Within r2SCAN+rVV10, K₂SeO₃ (P3̄) is found to have a Fröhlich coupling α of the electrons of 5.04, a binding of the electrons' large polaron of 200.1 meV, a mass of the electrons' large polaron of 5.165 mₑ, a Fröhlich coupling α of the holes of 7.22, a static permittivity behind the polarons of 5.8 and a mean energy of the longitudinal polar phonons of 37 meV.